{"formula": "Sr2CuIrO6", "sg": "I4/m", "xc": "r2SCAN+U", "magnitude of the Cu quadrupole coupling constant [MHz]": 99.4, "highest Cu NQR frequency [MHz]": 49.7}
{"formula": "BiPd6Ca2Sb", "sg": "C2/m", "xc": "r2SCAN", "magnitude of the Bi quadrupole coupling constant [MHz]": 359, "highest Bi NQR frequency [MHz]": 58.8, "Vzz(Sb) [×10²¹ V/m²]": 12.9, "Sb-site field-gradient asymmetry parameter": 0.01, "magnitude of the Sb quadrupole coupling constant [MHz]": 169, "highest Sb NQR frequency [MHz]": 50.8}
{"formula": "InMnAg2Se4", "sg": "I-4", "xc": "r2SCAN+rVV10", "magnitude of the In quadrupole coupling constant [MHz]": 9.24, "highest In NQR frequency [MHz]": 1.54, "Vzz(Se) [×10²¹ V/m²]": 11.5, "Se-site field-gradient asymmetry parameter": 0.14}
{"formula": "Ca6N3HCl2", "sg": "P-3m1", "xc": "r2SCAN", "magnitude of the Cl quadrupole coupling constant [MHz]": 5.77, "highest Cl NQR frequency [MHz]": 2.89}
{"formula": "TaGdC2", "sg": "R-3m", "xc": "r2SCAN", "magnitude of the Ta quadrupole coupling constant [MHz]": 589, "highest Ta NQR frequency [MHz]": 126, "Vzz(C) [×10²¹ V/m²]": 0.08, "C-site field-gradient asymmetry parameter": 0.00}
{"formula": "CsNaMoS4", "sg": "P21/m", "xc": "r2SCAN+rVV10", "magnitude of the Na quadrupole coupling constant [MHz]": 1.31, "highest Na NQR frequency [MHz]": 0.705, "Vzz(Mo) [×10²¹ V/m²]": -1.47, "Mo-site field-gradient asymmetry parameter": 0.92, "magnitude of the Mo quadrupole coupling constant [MHz]": 0.783, "highest Mo NQR frequency [MHz]": 0.210}
{"formula": "GaCoLa2O6", "sg": "R-3", "xc": "r2SCAN+U", "magnitude of the Co quadrupole coupling constant [MHz]": 3.67, "highest Co NQR frequency [MHz]": 0.785, "Vzz(Ga) [×10²¹ V/m²]": 0.51, "Ga-site field-gradient asymmetry parameter": 0.02, "magnitude of the Ga quadrupole coupling constant [MHz]": 2.12, "highest Ga NQR frequency [MHz]": 1.06}
{"formula": "Bi2TlNaCs2", "sg": "Ibam", "xc": "r2SCAN+rVV10", "magnitude of the Na quadrupole coupling constant [MHz]": 1.38, "highest Na NQR frequency [MHz]": 0.740, "Vzz(Tl) [×10²¹ V/m²]": 5.58, "Tl-site field-gradient asymmetry parameter": 0.06, "Vzz(Bi) [×10²¹ V/m²]": -64.9, "Bi-site field-gradient asymmetry parameter": 0.01}
{"formula": "MgZrPd2Bi2", "sg": "I-42d", "xc": "r2SCAN", "magnitude of the Bi quadrupole coupling constant [MHz]": 189, "highest Bi NQR frequency [MHz]": 30.2}
{"formula": "C15H6BrNO3", "sg": "P-1", "xc": "r2SCAN+rVV10", "magnitude of the Br quadrupole coupling constant [MHz]": 583, "highest Br NQR frequency [MHz]": 293}
{"formula": "Na2In3GaBr6", "sg": "C2/m", "xc": "r2SCAN+rVV10", "magnitude of the Ga quadrupole coupling constant [MHz]": 7.21, "highest Ga NQR frequency [MHz]": 3.61}
{"formula": "Al8Pd4Ca", "sg": "I4/mmm", "xc": "r2SCAN", "magnitude of the Pd quadrupole coupling constant [MHz]": 86.1, "highest Pd NQR frequency [MHz]": 25.6}